DFT results

At the DFT (r2SCAN) level, SmCo2B2 [I4/mmm, No. 139] shows a lightness (L*) of 75, an a* (CIELAB colour) of 0.00, a CIELAB yellow-blue coordinate b* of 9 and a colour coordinate C* (CIELAB) of 9.
At the DFT (r2SCAN) level, Sc8As3PSe4 [R-3m, No. 166] shows a lightness (L*) of 60, an a* (CIELAB colour) of -1, a CIELAB yellow-blue coordinate b* of -6 and a colour coordinate C* (CIELAB) of 6.